Within SG4, Ta$_{4}$Nb$_{5}$ (space group I4/mmm, tetragonal) is found to have a unit cell volume of 317.3 Å³, a number of formula units Z of 2 and a volume per atom of 17.63 Å³.
Within r²SCAN+rVV10+SOC, Mg$_{2}$Zr$_{2}$Ga (space group I4/mmm, tetragonal) is found to have a unit cell volume (10 atoms) of 208.0 Å³ and a volume per atom of 20.80 Å³.